Computed values

Formula & Space group & Case & Method & Remark & Result \\
\hline
P4/nmm BaHCl(001) on P4/nmm BaHBr(001) & - & - & r2SCAN+rVV10 & - & separation work 0.617 J m-2; minimum atom–atom distance between film and substrate 3.27 Å; interface dipole Δ -0.621 eV \\
Sc3GaO6 & R-3 & Sm on Sc's site, in the growth that favours it most & r2SCAN with HSE06 band edges & - & formation energy for E$_F$ in the middle of the band gap 1.20 eV \\
Lu2TaNbO8 & P-1 & 2 + 2 superlattice & DFT (PBEsol) & - & elastic Debye temperature θ$_D$ 423.0 K \\
Ni3Si & Pm-3m & - & DFT-LDA & - & minimum optical phonon frequency ω$_{min}$ at the Γ point (imaginary modes negative) 212.2 cm^-1 \\
Al$_2$CS & I$\bar{4}$2d, no. 122 & magnesium-on-aluminum substitution (Mg$_{Al}$) & r2SCAN with HSE06 band edges & further charges may be stable & N$_{unpaired}$ (q = 0) 1; N$_{unpaired}$ (q = -1) 0.00 \\
LaPt2Al3 & P6/mmm & (20-21) surface & DFT (r2SCAN) & - & surface formation energy 1.41 J m-2 \\
LaSiBO5 & P31 & neutral La vacancy, La-rich & DFT (r2SCAN) & - & defect formation enthalpy ΔH$_f$ 15.50 eV \\
AgIn$_5$ & I4/mcm, no. 140 & - & r2SCAN+D3(BJ) & - & formation enthalpy 0.00 eV/atom \\